Computed values

orthorhombic AuSn$_2$ [Pbca, No. 61], (001) slab, terminated by Sn over Au by r²SCAN -> scalar surface stress ½ Tr f (positive if tensile) 0.3 N/m
C40 NbSi$_2$, (10-11) slab, terminated by half a layer of Si over Si by r²SCAN -> scalar surface stress ½ Tr f (positive if tensile) 1.9 N/m
ScNb4C4 [I4/m], (110) surface, ending in half a plane of Sc over NbC by r²SCAN -> scalar surface stress ½ Tr f (positive if tensile) 2.1 N/m
cubic Cs [Fm-3m, No. 225], (110) slab, terminated by half a layer of Cs over Cs by r²SCAN -> scalar surface stress ½ Tr f (positive if tensile) 0.0 N/m
tetragonal Ir$_2$Si$_2$Tb [I4/mmm, No. 139], (001) slab, terminated by half a layer of Tb over Si by r²SCAN -> scalar surface stress ½ Tr f (positive if tensile) 0.8 N/m
monoclinic N$_3$Zr$_4$ [C2/m, No. 12], (100) slab, terminated by half a layer of N over 2 Zr by r²SCAN -> scalar surface stress ½ Tr f (positive if tensile) 0.3 N/m
monoclinic As$_2$Ta [C2/m, No. 12], (10-1) slab, terminated by As over As and Ta by r²SCAN -> scalar surface stress ½ Tr f (positive if tensile) 2.2 N/m
MgZr2Ag [P4mm], (100) surface, ending in half a plane of ZrAg over MgZr by r²SCAN -> scalar surface stress ½ Tr f (positive if tensile) 2.3 N/m
monoclinic BaN$_2$ [C2/c, No. 15], (001) slab, terminated by half a layer of N over half a layer of N and Ba by r²SCAN -> scalar surface stress ½ Tr f (positive if tensile) -0.4 N/m
ThCr2Si2-type SrPd2Sb2 [I4/mmm], (101) surface, ending in half a plane of Sr over Pd by r²SCAN -> scalar surface stress ½ Tr f (positive if tensile) 0.7 N/m
monoclinic Sn$_5$Te$_6$ [C2/m, No. 12], (001) slab, terminated by half a layer of Sn over 3 Te by r²SCAN+rVV10 -> scalar surface stress ½ Tr f (positive if tensile) 0.5 N/m
monoclinic Mn$_6$N [C2/m, No. 12], (131) slab, terminated by 3 Mn over N by r²SCAN -> scalar surface stress ½ Tr f (positive if tensile) 1.0 N/m